DFT results

With r2SCAN, we obtain for Pu2TeF4 (R-3m) a calculated whole band gap of the insulating spin of 2.20 eV.

Calculations on Li3U3VSe8 (R-3m) with r2SCAN yield a calculated whole band gap of the insulating spin of 2.50 eV.

Calculations on YCmO4 (R-3m) with r2SCAN yield a calculated whole band gap of the insulating spin of 3.63 eV.